At the ensemble Monte Carlo (on r²SCAN's valleys corrected by HSE06) level, γ-GaSe [R3m] shows an electron drift velocity at 100 kV/cm of 0.68 10⁷ cm/s.